CuGaSe₂(103) grown on CuInS₂(103), fit 3
functional: r2SCAN+rVV10
interface separation work (W_sep): 1.70 J m⁻²
closest approach of atoms across the junction: 2.24 Å
dipole-induced energy shift at the interface: -0.28 eV

RuAl(110) in contact with rock salt-type TaC(001)
functional: r2SCAN+rVV10
work of interfacial separation per unit area: 3.22 J m⁻²
work of adhesion (limited to the metal's work of cohesion): 3.22 J m⁻²
Young contact angle θY: 79 deg
film–substrate separation: 1.69 Å

Ti₂AlC(0001) grown on rhombohedral MoS₂(0001)
functional: r2SCAN+rVV10
remark: this method failed a lab check: work of separation
interface separation energy: 3.41 J m⁻²

Ta(110) in contact with fluorite-type CaF₂(111)
functional: r2SCAN+rVV10
remark: this method failed a lab check: a work of adhesion's change between two substrates
work of interfacial separation per unit area: 0.590 J m⁻²
work of adhesion (limited to the metal's work of cohesion): 0.590 J m⁻²
Young contact angle θY: 143 deg

MgPSe₃(0001) grown on ZnSiO₃(100)
functional: r2SCAN+rVV10
interface separation energy: 0.48 J m⁻²
d_min (film–substrate): 2.53 Å
dipole-induced potential shift at the interface: -0.84 eV

PdP₂O₆(210) grown on As₂Te₃(001)
functional: r2SCAN+rVV10
interface separation energy: 1.18 J m⁻²
d_min (film–substrate): 2.35 Å
dipole-induced potential shift at the interface: 2.42 eV

I-42d ZnGeAs2(110) on I-42d ZnSnAs2(110)
functional: r2SCAN+rVV10
interface separation work (W_sep): 1.61 J m⁻²
closest approach of atoms across the junction: 2.45 Å
dipole-induced energy shift at the interface: 0.11 eV

Al(110) grown on CuAlTe₂(110)
functional: r2SCAN+rVV10
remark: this method failed a lab check: work of separation
interface separation energy: 0.803 J m⁻²

Y₂Si₂O₇(110) grown on NaLuS₂(0001)
functional: r2SCAN+rVV10
interface separation energy: 0.64 J m⁻²
d_min (film–substrate): 2.13 Å
dipole-induced potential shift at the interface: 2.41 eV

BaCu₂O₂(001) grown on Gd₃BiO₃(100)
functional: r2SCAN+rVV10
interface separation energy: 1.41 J m⁻²
d_min (film–substrate): 1.96 Å
dipole-induced potential shift at the interface: -1.33 eV

Ta₂N(0001) grown on TeO₂(100)
functional: r2SCAN+rVV10
remark: this method failed a lab check: work of separation
interface separation energy: 5.49 J m⁻²

CaZnF₄(001) grown on CdP₂(100)
functional: r2SCAN+rVV10
interface separation energy: 0.49 J m⁻²
d_min (film–substrate): 2.64 Å
dipole-induced potential shift at the interface: -0.49 eV

W₂C(101) grown on MnTe(0001)
functional: r2SCAN+rVV10
remark: this method failed a lab check: work of separation
interface separation energy: 2.03 J m⁻²

hexagonal NbN(101̄0) grown on LaMg(110)
functional: r2SCAN+rVV10
interface separation energy: 2.48 J m⁻²
d_min (film–substrate): 2.30 Å
CPD: 2.20 eV

Au(111) grown on PbCl₂(001)
functional: r2SCAN+rVV10
remark: this method failed a lab check: work of separation
interface separation energy: 0.565 J m⁻²

VTc(110) grown on GaP(110)
functional: r2SCAN+rVV10
remark: this method failed a lab check: work of separation
interface separation energy: 3.17 J m⁻²

Rh(001) on LiNbO3(11−20) (lithium niobate structure)
functional: r2SCAN+rVV10
remark: this method failed a lab check: a work of adhesion's change between two substrates
work of interfacial separation per unit area: 1.55 J m⁻²
work of adhesion (limited to the metal's work of cohesion): 1.55 J m⁻²
Young contact angle θY: 120 deg

TiN(100) grown on Fe₃Al(100)
functional: r2SCAN+rVV10
interface separation energy: 3.95 J m⁻²
d_min (film–substrate): 1.94 Å
CPD: -1.37 eV

Mo(110) in contact with CrB-type NbB(111)
functional: r2SCAN+rVV10
work of interfacial separation per unit area: 4.98 J m⁻²
work of adhesion (limited to the metal's work of cohesion): 4.98 J m⁻²
Young contact angle θY: 62 deg
film–substrate separation: 1.87 Å

InS(100) grown on Cu₂SiSe₃(010)
functional: r2SCAN+rVV10
interface separation energy: 0.50 J m⁻²
d_min (film–substrate): 2.15 Å
dipole-induced potential shift at the interface: 0.39 eV

Rh(001) in contact with orthorhombic perovskite-type LaScO₃(001)
functional: r2SCAN+rVV10
remark: this method failed a lab check: a work of adhesion's change between two substrates
work of interfacial separation per unit area: 1.82 J m⁻²
work of adhesion (limited to the metal's work of cohesion): 1.82 J m⁻²
Young contact angle θY: 114 deg

TiSi(110) grown on Hf₅Te₄(110)
functional: r2SCAN+rVV10
interface separation energy: 1.30 J m⁻²
d_min (film–substrate): 2.62 Å
CPD: 0.628 eV

Sb(0001) in contact with A-type sesquioxide-type La₂O₃(0001)
functional: r2SCAN+rVV10
remark: this method failed a lab check: a work of adhesion's change between two substrates
work of interfacial separation per unit area: 0.32 J m⁻²
work of adhesion (limited to the metal's work of cohesion): 0.32 J m⁻²
Young contact angle θY: 85 deg

Zn₃P₂(001) grown on RuP₂(101)
functional: r2SCAN+rVV10
interface separation energy: 1.56 J m⁻²
d_min (film–substrate): 2.14 Å
dipole-induced potential shift at the interface: -0.70 eV